First-principles data

We ran r²SCAN on Ti4PdZnGa10 in Pmmm and found that its unit-cell volume is 244.8 Å³ and its number of formula units Z is 1.
We ran MACE-MPA-0+D3(BJ) (machine-learned potential) on AlIn3GeO8 in Cm and found that its unit-cell volume is 322.4 Å³ and its number of atoms in the cell is 26.
We ran r²SCAN on LaMgAl3 in I-4m2 and found that its unit-cell volume (Z = 2) is 224.4 Å³.
When hexagonal perovskite cesium magnesium chloride is calculated with r²SCAN, the unit-cell volume is 285.5 Å³ and the number of atoms in the cell is 10.
We ran LDA on CoGe (cobalt monogermanide) in Pm-3m and found that its unit-cell volume is 23.15 Å³ and its number of formula units Z is 1.
When Sc2O3 (scandium oxide) in P4_2/mcm is calculated with GGA-PBEsol, the unit-cell volume (Z = 2) is 129.3 Å³.
We ran GGA-PBEsol on MgHfZnCd in Pmmm and found that its unit-cell volume is 74.82 Å³ and its number of formula units Z is 1.
We ran r²SCAN on Ba3Al2Ge3 in Cmcm and found that its unit-cell volume is 928.3 Å³ and its number of formula units Z is 4.
We ran Stillinger-Weber (force field) on coloradoite (mercury telluride) and found that its unit-cell volume is 269.6 Å³ and its number of formula units Z is 4.
We ran r²SCAN on GeSiO4 in P-6m2 and found that its unit-cell volume is 224.4 Å³ and its number of atoms in the cell is 12.
When TeSe2 in C2/m is calculated with HSE06+D3 (remark: doubtful: it relaxed to a cell whose proportions differ from the given one's by over 8%), the unit-cell volume is 176.4 Å³ and the number of atoms in the cell is 6.
We ran r2SCAN+rVV10 on InSbSe4 in P2/m and found that its unit-cell volume (6 atoms) is 156.4 Å³ and its volume per atom is 26.06 Å³.
When InTi2Mo in P4/mmm is calculated with WC, the unit-cell volume is 67.90 Å³ and the number of formula units Z is 1.
When YAgSSe in P2_1 is calculated with PET-MAD-S 1.6 (machine-learned potential), the unit-cell volume (Z = 2) is 185.7 Å³.
When Dy3ScS6 in Ia-3 is calculated with r²SCAN, the unit-cell volume is 1950 Å³ and the number of atoms in the cell is 80.
We ran GGA-PBE on TeSeMoO9 in Amm2 and found that its unit-cell volume (Z = 2) is 321.5 Å³.